{"formula": "6H-ZnS", "case": "S_Zn, at (0, 0, 0), Wyckoff 2a", "xc": "DFT-HSE06", "zero-phonon line (ZPL) for hole capture at q = -1 [eV]": 2.03, "reorganization energy for hole capture by the q = -1 defect [eV]": 1.12, "average phonon energy ⟨ħω⟩ for hole trapping at a defect of charge -1 [meV]": 24, "lower bound on the electron–phonon coupling strength (Huang–Rhys S) for hole capture at defect charge -1": 47.4, "classical barrier for nonradiative hole capture in charge state -1 [eV]": 0.19, "emission peak energy for radiative hole capture in charge state -1 [eV]": 0.92}